Compound; Space group; Theory; Remark; Result
Rb2WO4; C2/m; r²SCAN+rVV10; -; magnetic moment 0.00 μB/formula unit
Sr3Cr2O6; I4/mmm, No. 139; r²SCAN; other calculations of this phase find no net moment; magnetic moment 6.00 μB/formula unit
AcTe2S; Cmcm; r²SCAN+rVV10; -; magnetic moment 0.00 μB/formula unit
Ag3O4; P21/c; r²SCAN; the magnetic order is undecided; magnetic moment per formula unit 0.6 μB
HfMn5O6; P-6, No. 174; PBEsol; not the ground state; magnetic moment 19.52 μB/formula unit
half-Heusler LiAlSi; -; r²SCAN; -; magnetic moment per formula unit 0.00 μB
V4WPt5; P4/mmm, No. 123; r²SCAN; -; magnetic moment 0.00 μB/formula unit
VSe2I2; C2/m, No. 12; r²SCAN+rVV10; -; magnetic moment per formula unit 0.00 μB
zinc blende ZnSe; F-43m, No. 216; r²SCANh; -; magnetic moment 0.00 μB per formula unit
MgCuO2; Pm, No. 6; PBE+U; another spin order may be lower; magnetic moment per formula unit 1.00 μB
BaTcO3; P63/mmc, No. 194; r²SCAN; -; total magnetic moment per formula unit 0.00 μB
RuGa3; P42/mnm, No. 136; r²SCAN+rVV10; -; magnetic moment 0.00 μB/formula unit